r2SCAN gives GaInSr in Imm2 an E_hull of 56 meV/atom, a crystal binding energy relative to isolated atoms of 2.90 eV atom⁻¹, an electronic density of states at the Fermi level N(EF) of 0.21 per eV per atom, an unenhanced Sommerfeld coefficient γ of 1.50 mJ/(mol K²) and a theoretical density of 5.64 g cm⁻³.
r2SCAN gives Ni8PtSc3 in R3m an E_hull of 3 meV/atom, a crystal binding energy relative to isolated atoms of 5.07 eV atom⁻¹, an electronic density of states at the Fermi level N(EF) of 0.69 per eV per atom, an unenhanced Sommerfeld coefficient γ of 19.6 mJ/(mol K²), a theoretical density of 8.50 g cm⁻³ and a ΔHf (incl. SOC) of -0.488 eV atom⁻¹.